DFT results

r2SCAN+D3(BJ) predicts that ordered W0.5Mo0.5S0.25Se1.75 (space group Pm) has a shortest S nearest-neighbour distance of 2.408 Å and a maximum first-shell bond length around sulfur of 2.416 Å.